At the r2SCAN meta-GGA level, Ni9GaAs2 (#123) shows an energy above the ground-state hull of 37 meV atom⁻¹, an energy of cohesion of 4.40 eV per atom, an electronic DOS g(E_F) of 0.46 per eV per atom, a bare linear specific-heat coefficient γ_b of 13.0 mJ/(mol K²) and a ρ of 9.31 g/cm³.

According to r2SCAN meta-GGA, Ti2VGa (#123) has an energy above the ground-state hull of 25 meV atom⁻¹, an energy of cohesion of 4.54 eV per atom, an electronic DOS g(E_F) of 1.08 per eV per atom, a bare linear specific-heat coefficient γ_b of 10.12 mJ/(mol K²) and a ρ of 5.75 g/cm³.

At the PBEsol+DMFT level, Y2RuCo3 (R-3m) (on the lattice of Sc2RuCo3) shows a linear specific heat coefficient γ of 27.078 mJ/(mol K²).

According to r2SCAN meta-GGA, Rb2TiSi3O9 (#176) has a vibrational contribution to the entropy at 50 K of 27 J/(mol K), a vibrational contribution to the entropy at 100 K of 86 J/(mol K), a vibrational contribution to the entropy at 200 K of 195 J/(mol K), a vibrational contribution to the entropy at 298 K of 286 J/(mol K), a vibrational contribution to the entropy at 600 K of 494 J/(mol K) and a vibrational contribution to the entropy at 1000 K of 669 J/(mol K).

At the r2SCAN+rVV10, harmonic, at constant volume level, defect chalcopyrite ZnGa2Te4 (#82) shows a constant-volume heat capacity at 298 K (r2SCAN, harmonic approximation) of 168.0 J/(mol K). Experiment gives ZnGa2Te4 (phase not stated) a heat capacity of 174.8 J/(mol K) (300 K, smoothed values).

According to r2SCAN, harmonic, CsTa28Nb16Bi8 (#123) (element: Cs) has an edge wavenumber ratio ν_high/ν_low for the first gap in the r2SCAN lattice vibration spectrum (1 in the absence of a gap) of 1, an E_ZPE (r2SCAN) of 23.1 meV atom⁻¹, a DFT (r2SCAN) vibrational entropy at T = 298 K of 2162 J/(mol K), a centroid of the Cs-projected phonon DOS calculated with r2SCAN of 40 1/cm and a cesium mean force constant ⟨F⟩ calculated with r2SCAN of 15 N/m.

At the r2SCAN meta-GGA level, Sc3CrAl3Si2 (P-62m) shows an energy above the ground-state hull of 25 meV atom⁻¹, an energy of cohesion of 4.55 eV per atom, an electronic DOS g(E_F) of 0.30 per eV per atom, a bare linear specific-heat coefficient γ_b of 6.39 mJ/(mol K²) and a ρ of 3.47 g/cm³.

According to r2SCAN meta-GGA, NbRhAu (#107) has an energy above the ground-state hull of 0.0 meV atom⁻¹, an energy of cohesion of 5.45 eV per atom, an electronic DOS g(E_F) of 0.58 per eV per atom, a bare linear specific-heat coefficient γ_b of 4.11 mJ/(mol K²), a ρ of 13.26 g/cm³ and a formation enthalpy with spin-orbit coupling of -0.376 eV per atom.

At the r2SCAN meta-GGA level, Zr5Pb3As (P63/mcm) shows an energy above the ground-state hull of 0.0 meV atom⁻¹, an energy of cohesion of 5.08 eV per atom, an electronic DOS g(E_F) of 0.44 per eV per atom, a bare linear specific-heat coefficient γ_b of 9.27 mJ/(mol K²), a ρ of 9.56 g/cm³ and a formation enthalpy with spin-orbit coupling of -0.668 eV per atom.

According to r2SCAN meta-GGA, CoNi14Zn (Amm2) has an energy above the ground-state hull of 38 meV atom⁻¹, an energy of cohesion of 4.46 eV per atom, an electronic DOS g(E_F) of 1.08 per eV per atom, a bare linear specific-heat coefficient γ_b of 40.6 mJ/(mol K²) and a ρ of 9.20 g/cm³.

According to r2SCAN meta-GGA, Ca2Ni3PdAs4 (#115) has an energy above the ground-state hull of 10 meV atom⁻¹, an energy of cohesion of 4.11 eV per atom, an electronic DOS g(E_F) of 0.52 per eV per atom, a bare linear specific-heat coefficient γ_b of 12.2 mJ/(mol K²) and a ρ of 6.53 g/cm³.

According to r2SCAN meta-GGA, Pb3Zn3WO6(PO4)2 (#150) has a molar heat capacity at constant volume at 50 K of 126 J/(mol K), a molar heat capacity at constant volume at 100 K of 230 J/(mol K), a molar heat capacity at constant volume at 200 K of 352 J/(mol K), a molar heat capacity at constant volume at 298 K of 426 J/(mol K), a molar heat capacity at constant volume at 600 K of 520 J/(mol K) and a molar heat capacity at constant volume at 1000 K of 552 J/(mol K).

According to r2SCAN meta-GGA, FeSeS (#14) has a vibrational contribution to the entropy at 50 K of 1.8 J/(mol K), a vibrational contribution to the entropy at 100 K of 12.3 J/(mol K), a vibrational contribution to the entropy at 200 K of 41.1 J/(mol K), a vibrational contribution to the entropy at 298 K of 65.1 J/(mol K), a vibrational contribution to the entropy at 600 K of 113.7 J/(mol K) and a vibrational contribution to the entropy at 1000 K of 150.9 J/(mol K).

At the r2SCAN meta-GGA level, SrAgAl2Si (#44) shows an energy above the ground-state hull of 37 meV atom⁻¹, an energy of cohesion of 3.64 eV per atom, an electronic DOS g(E_F) of 0.22 per eV per atom, a bare linear specific-heat coefficient γ_b of 2.60 mJ/(mol K²) and a ρ of 4.43 g/cm³.

At the harmonic phonons (r2SCAN+U, with PBEsol+U's Born charges) level, Li2VO2 (#164) shows a phonon heat capacity at 298 K in the harmonic approximation (r2SCAN+U) of 89.0 J/(mol K) and a harmonic volumetric heat capacity at 298 K (r2SCAN+U) of 3.39 MJ/(m³·K).

At the r2SCAN meta-GGA level, Cu2AlBSe4 (I-4) shows a vibrational contribution to the entropy at 50 K of 26.4 J/(mol K), a vibrational contribution to the entropy at 100 K of 81.6 J/(mol K), a vibrational contribution to the entropy at 200 K of 174.4 J/(mol K), a vibrational contribution to the entropy at 298 K of 241.6 J/(mol K), a vibrational contribution to the entropy at 600 K of 372.0 J/(mol K) and a vibrational contribution to the entropy at 1000 K of 472.0 J/(mol K).